Computed values

| compound | symmetry | functional | result |
|---|---|---|---|
| KZnSb | P-6m2, No. 187 | PET-MAD-S 1.6 (machine-learned potential) | volume of the unit cell (3 atoms) 93.77 Å³ |
| CdRhTe | F-43m, No. 216 | SevenNet-l3i5 (machine-learned potential) | volume of the unit cell 264.4 Å³; number of formula units Z 4 |
| Zr4MoC4 | I4/m | r²SCAN | volume of the unit cell (18 atoms) 247.0 Å³ |
| Li2AuCl | Fm-3m, No. 225 | PET-OMat-S (machine-learned potential) | volume of the unit cell (Z = 4) 296.3 Å³ |